Calculations on wurtzite Si0.5Ge0.5 with DFT-r2SCAN yield a unit cell volume of 85.12 Å³ and a number of atoms in the cell of 4.